{"compound": "SrCuH₄", "space_group": "I4/mcm", "method": "r²SCAN", "unit cell volume [Å³]": 289.9, "number of formula units Z": 4}